| compound | symmetry | theory | result |
|---|---|---|---|
| orthorhombic Mn2Co3Si | Cmmm | r2SCAN | C11 395 GPa; C12 89.1 GPa; C13 156 GPa; C22 393 GPa; C23 150 GPa; C33 315 GPa |
| trigonal TaNbC | P3m1 | r2SCAN | C11 462 GPa; C12 162 GPa; C13 135 GPa; C33 488 GPa; C44 110 GPa; C14 -43.1 GPa |
| monoclinic LiLuW2O8 | P2/c | r2SCAN | C11 212 GPa; C12 66.7 GPa; C13 81.5 GPa; C22 134 GPa; C23 69.9 GPa; C33 192 GPa |
| cubic Hf(BH4)4 | P-43m | r2SCAN+rVV10 | C11 17.9 GPa; C12 3.4 GPa; C44 4.2 GPa |
| hexagonal EuHgSn | P63mc | r2SCAN | C11 94.1 GPa; C12 45.3 GPa; C13 27.8 GPa; C33 58.9 GPa; C44 38.6 GPa |
| hexagonal vanadium monosulfide (VS) | P63/mmc | r2SCAN | C11 151 GPa; C12 52.5 GPa; C13 72.3 GPa; C33 190 GPa; C44 103 GPa |
| triclinic Zn2Fe(PO4)2 | P-1 | r2SCAN+U | C11 188 GPa; C12 92.7 GPa; C13 90.5 GPa; C22 184 GPa; C23 92.6 GPa; C33 164 GPa |
| beta-beryllium chloride | - | r2SCAN | C11 22.1 GPa; C12 -3.5 GPa; C13 8.7 GPa; C33 24.8 GPa; C44 10.6 GPa; C66 7.8 GPa |
| orthorhombic Mg14ZrSn | Amm2 | r2SCAN | C44 16.3 GPa; C55 19.4 GPa; C66 14.5 GPa |
| W5NiIr4 | P4/mmm | r2SCAN | C11 697 GPa; C12 112 GPa; C13 227 GPa; C33 551 GPa; C44 222 GPa; C66 93.0 GPa |
| orthorhombic Ba2ZrOSe3 | Immm | r2SCAN+rVV10 | C11 168 GPa; C12 38.5 GPa; C13 30.8 GPa; C22 140 GPa; C23 22.4 GPa; C33 122 GPa |
| triclinic lithium perrhenate (LiReO4) | P-1 | r2SCAN | C11 64.6 GPa; C12 25.5 GPa; C13 15.8 GPa; C22 52.9 GPa; C23 15.0 GPa; C33 44.2 GPa |